BaAu2P4 (barium gold phosphide) in Fddd, under biaxial strain of +2% in the (010) plane by r²SCAN -> wavenumber of the lowest-lying optical phonon at the Brillouin zone centre (negative if imaginary) 13.30 cm^-1
Sr2Li2PSb in P-6m2 by PET-OMat-S (machine-learned potential) -> wavenumber of the lowest-lying optical phonon at the Brillouin zone centre (negative if imaginary) 81.28 cm^-1
intermetallic WSn2 in Fddd by SevenNet-0 (machine-learned potential) -> wavenumber of the lowest-lying optical phonon at the Brillouin zone centre (negative if imaginary) 29.82 cm^-1
copper zinc tin sulphide (Cu2ZnSnS4) in I-4, ε_[001] = +1%, uniaxial by HSE06 -> wavenumber of the lowest-lying optical phonon at the Brillouin zone centre (negative if imaginary) 75.52 cm^-1